Calculated properties

- Ca₂Ir₄GeAs₃ (P4̄m2, tetragonal): r2SCAN bulk modulus B 152 GPa